Computed values

Q: What does r2SCAN with spin–orbit coupling give for powellite (CaMoO4)?
A: The valence-band spin splitting is 0.00 meV, the spin-splitting coefficient α_VB is 0.00 eV Å, the spin-orbit-induced spin splitting in the conduction band is 0.00 meV and the CB spin-splitting coefficient α is 0.00 eV Å.

Task: estimate the r2SCAN+rVV10 result for Ge3SeS2 [P21/m, no. 11].
Answer: F_vib(50 K) 28 meV per atom, F_vib(100 K) 23 meV per atom, F_vib(200 K) 0.0 meV per atom, F_vib(298 K) -33 meV per atom, F_vib(600 K) -178 meV per atom and F_vib(1000 K) -430 meV per atom

Q: What does r2SCAN+rVV10 give for the Ca-Au-Bi compound CaAu6Bi2 [P3m1, no. 156]?
A: The second-highest principal plasma energy divided by the highest is 1, the solar-weighted absorptance of a planar surface is 41 %, the luminous transmittance in daylight (10 nm film) is 16 %, the −ε′/ε″ (1550 nm) is 0.00, the reflectance at 1550 nm is 62 % and the reflectivity difference ΔR between polarisations at λ = 1550 nm is 0 points.

Task: estimate the DFT-r2SCAN result for the Nb-Pt compound NbPt2 [I4/mmm, no. 139].
Answer: ΔE_f -0.75 eV per atom

Task: estimate the DFT-r2SCAN result for the La-Ir-Pd-Sn compound La3IrPd2Sn3 [P-62m, no. 189].
Answer: shear modulus 44.4 GPa, elastic modulus (E) 115 GPa, transverse contraction ratio 0.30, density ρ 9.16 g/cm³, K 95.0 GPa and universal elastic anisotropy index 0.06

Task: estimate the DFT-r2SCAN result for the Ca-La-Y-In compound CaLaY2In4 [R-3m, no. 166].
Answer: worst-axis ρ_0λ 26.2 ×10⁻¹⁶ Ω m²

Task: estimate the DFT-PBEsol result for Ge3Se2Te [P21/m] (remark: doubtful: the cell's symmetry or starting geometry may have kept it from a lower structure; without LO-TO splitting).
Answer: ω_max(Γ) 180 cm-1

Task: estimate the r2SCAN with HSE06 band edges result for V_S in Na2Ba2UO2S4 [P-1, no. 2] (atomic position 2i: 0.32, 0.66, 0.82) (remark: further charges may be stable).
Answer: emission FWHM at room temperature for electron capture in charge state +2 0.42 eV

Q: What does DFT-r2SCAN give for barium yttrium boride (BaYB12) [P4/mmm, no. 123]?
A: The width of the hyperbolic region is 0.06 eV and the interband ε_2 averaged over 800–2500 nm is 5.4.

Task: estimate the r2SCAN+rVV10 result for potassium lead zirconium sulfide (K2PbZrS4) [P2/m, no. 10].
Answer: first-neighbor distance r(Zr–S) 2.56 angstrom, first-neighbor distance r(Pb–S) 2.89 angstrom and first-neighbor distance r(K–S) 3.05 angstrom

Task: estimate the r2SCAN+rVV10 shifted to the HSE06 gap result for Rb2TiBr5Cl [I4mm, no. 107].
Answer: n(0) 2.02, high-frequency relative permittivity 4.07, refractive index n (λ = 589 nm) 2.19, long-wavelength Δn 0.036, double refraction for 589 nm light 0.053 and direct absorption onset at α = 1 μm⁻¹ 2.70 eV

Q: What does DFT-r2SCAN give for HoPdGa [Pnma]?
A: The first-neighbor distance r(Pd–Ga) is 2.58 angstrom and the first-neighbor distance r(Ho–Pd) is 2.89 angstrom.